DFT results

- wurtzite MgO: PET-OMAD-S (machine-learned potential) incompressibility 115 GPa [lab value: MgO (Fm-3m): bulk modulus = 159.9 GPa (isothermal, acoustic)]
- CrMo (Pm-3m): PET-OMAD-S (machine-learned potential) incompressibility 256 GPa
- CoCuAl3 (P3m1): EAM (force field) incompressibility 90 GPa
- cubic BaCl2 (No. 225): rSCAN incompressibility 33 GPa [lab value: BaCl2 (Pnma): bulk modulus = 47.2 GPa]
- LiCoBe4 (No. 216), treated as non-magnetic: DFT (r2SCAN) incompressibility 118 GPa
- rock-salt CaO (Fm-3m), at 4 GPa: DFT (PBEsol) incompressibility 133 GPa [lab value: CaO (lime, Fm-3m) at ambient pressure: bulk modulus = 105.9 GPa (adiabatic, ultrasonic)]
- wurtzite GaN: DFT (PBEsol) incompressibility 190 GPa [lab value: bulk modulus = 210 GPa (wurtzite, 300 K, adiabatic, from the measured elastic constants)]
- NiCoO2 (R-3m): r2SCAN+U incompressibility 203 GPa
- mixed-valence perovskite CsAuBr3: DFT (PBEsol) incompressibility 17 GPa
- BInN2 (No. 122): PET-OMAD-S (machine-learned potential) incompressibility 222 GPa
- CuCdO2 (No. 156): MACE-MPA-0 (machine-learned potential) incompressibility 97 GPa
- ordered GaP0.5Sb0.5 (No. 156): DFT (PBEsol) incompressibility 63 GPa
- Mn6RhAl3 (R-3m): DFT (r2SCAN) incompressibility 105 GPa
- Ca4AlGa3Si4H4 (No. 156): MACE-MPA-0 (machine-learned potential) incompressibility 60 GPa
- LaMgCu (No. 189): DFT (PBE) incompressibility 49 GPa
- B2PN (No. 8): DFT (PBEsol) incompressibility 229 GPa